{"formula": "MoAg40Au15", "sg": "P1", "case": "dilute Mo solute", "xc": "r²SCAN", "remark": "with the Mo on Ag", "enthalpy of solution of the dopant [eV]": 1.94, "dopant solution energy at the solubility limit [eV]": 1.94, "impurity relaxation volume Ω_rel [Å³]": 0.6, "vacancy–solute binding energy Eb [eV]": -0.01}
{"formula": "Ru7RhB16", "sg": "Imm2, no. 44", "case": "dilute Rh solute", "xc": "r²SCAN", "enthalpy of solution of the dopant [eV]": -0.21, "dopant solution energy at the solubility limit [eV]": 0.66, "impurity relaxation volume Ω_rel [Å³]": 0.6, "vacancy–solute binding energy Eb [eV]": 0.46}
{"formula": "Rh16Pt7Cu", "sg": "Cm, no. 8", "case": "dilute Cu solute", "xc": "r²SCAN", "remark": "with the Cu on Rh", "enthalpy of solution of the dopant [eV]": -0.08, "dopant solution energy at the solubility limit [eV]": 0.36, "impurity relaxation volume Ω_rel [Å³]": -1.7, "vacancy–solute binding energy Eb [eV]": 0.00}